Computed values

Compound  Symmetry  Method  Result
rhombohedral KO3Br  R3m, #160  DFT-PBEsol  unit cell volume (hexagonal axes, 15 atoms) 251.6 Å³
triclinic GdZn6Sn5Sb2As9S  P1, #1  r2SCANh  unit cell volume 634.3 Å³; number of formula units Z 1